Simulation summary

Crystal, Space group, Functional, Remark, Result
Bi6O36SbY17, "P1, triclinic", r²SCANh, -, total spin moment 0.00 μB per formula unit
Li4Pb2Sm, "Imma, orthorhombic", r2SCAN, 4f moments left out, total magnetic moment per formula unit 0.00 μB
BaN8Na2V4, "P4mm, tetragonal", r2SCAN, -, total magnetic moment 0.00 μB/formula unit
CrF6Pb, "R-3, rhombohedral", HSE06, another spin order may be lower, net magnetic moment 2.0 μB/formula unit
CrGeIr2, "I4/mmm, tetragonal", r2SCAN, -, net magnetic moment 0.00 μB/formula unit
Cr4N5Nb, "Immm, orthorhombic", PBEsol, another spin order may be lower, magnetic moment 9.54 μB per formula unit
TiTc3Ir3B3, P63mc, r2SCAN, -, total spin moment 0.00 μB per formula unit
Fe7Ni, "P4/mmm, tetragonal", vdW-DF2, another spin order may be lower, magnetic moment 18.18 μB/formula unit